Crystal  Space group  Theory  net magnetic moment μ [μB/atom]
BLiO$_{2}$  I$\bar{4}$2d, No. 122  r2SCAN+D4  0.00
AlLiS$_{4}$Si  I$\bar{4}$, No. 82  DFT-r2SCAN  0.00
cubic TlZr$_3$N  Pm-3m, No. 221  r2SCAN+rVV10  0.00
LaSb$_{2}$Th  R$\bar{3}$m, No. 166  r2SCAN+rVV10  0.00
As$_{2}$MnO$_{7}$  P$\bar{1}$, No. 2  r2SCAN+U  0.00
AuBr$_{3}$ClRb  C2, No. 5  r2SCAN+rVV10  0.00
Ag$_{2}$F$_{8}$Ti  P$\bar{1}$, No. 2  r2SCAN+U  0.00
As$_{4}$Sr$_{2}$Y$_{5}$  P$\bar{3}$m1, No. 164  DFT-r2SCAN  0.02